{"compound": "Bi2Ge3O9", "space_group": "P63/m", "method": "r2SCAN", "entropy of lattice vibrations at 50 K [J/(mol K)]": 39, "entropy of lattice vibrations at 100 K [J/(mol K)]": 106, "entropy of lattice vibrations at 200 K [J/(mol K)]": 227, "entropy of lattice vibrations at 298 K [J/(mol K)]": 322, "entropy of lattice vibrations at 600 K [J/(mol K)]": 528, "entropy of lattice vibrations at 1000 K [J/(mol K)]": 697}
{"compound": "trigonal N2OTi6", "space_group": "P-31m", "method": "r²SCAN, harmonic", "harmonic vibrational entropy at 298 K from r2SCAN [J/(mol K)]": 162.0, "largest vibrational wavenumber at the Brillouin-zone centre (r2SCAN, LO shift omitted) [cm-1]": 577, "largest imaginary phonon frequency (r2SCAN, given as negative, 0 if none) [cm-1]": 0, "lowest Γ-point optical phonon frequency (r2SCAN, negative if imaginary) [cm-1]": 193, "r²SCAN mean phonon frequency [cm-1]": 335, "E_ZPE (r2SCAN) [meV atom⁻¹]": 62.3}
{"compound": "orthorhombic Ni3S", "space_group": "Cmcm", "method": "PBEsol+DMFT", "γ [mJ/(mol K²)]": 12.728}
{"compound": "tetragonal BaO2", "space_group": "I4/mmm", "method": "r²SCAN, harmonic", "r2SCAN first phonon gap ω_top/ω_bottom (no gap = 1)": 2.56, "E_ZPE (r2SCAN) [meV atom⁻¹]": 46.6, "harmonic vibrational entropy at 298 K from r2SCAN [J/(mol K)]": 89.4, "expt.": "standard entropy 22.62 cal/(mol K) (298 K)"}
{"compound": "Ni2Al3", "method": "r2SCAN", "excess volume relative to the pure elements [%]": -1.73, "formation enthalpy ΔHf [kJ/mol]": -309.5, "energy above competing phases [kJ/mol]": -12.5, "modulus of elasticity in tension [GPa]": 244, "bulk modulus [GPa]": 145, "modulus of elasticity in shear [GPa]": 100}
{"compound": "orthorhombic GeIrTi", "space_group": "Pnma", "system": "element: Ir", "method": "a learned potential, harmonic, at constant volume, without any electrons' part, on a structure that the potential relaxed and DFT didn't", "harmonic heat capacity at 298 K by a learned potential [J/(mol K)]": 69.6}
{"compound": "SrIrGa", "space_group": "P4/nmm", "method": "r2SCAN", "energy above the hull (EAH) [meV atom⁻¹]": 0.0, "cohesive energy [eV per atom]": 4.53, "Fermi-level density of states [per eV per atom]": 0.12, "bare electronic specific heat coefficient γ [mJ/(mol K²)]": 0.87, "ρ [g/cm³]": 8.12, "formation energy with SOC [eV per atom]": -0.588}
{"compound": "monoclinic Mo2V2W", "space_group": "C2/m", "method": "r2SCAN", "energy above the hull (EAH) [meV atom⁻¹]": 3, "cohesive energy [eV per atom]": 5.83, "Fermi-level density of states [per eV per atom]": 0.53, "bare electronic specific heat coefficient γ [mJ/(mol K²)]": 6.25, "ρ [g/cm³]": 10.8, "formation energy with SOC [eV per atom]": -0.114}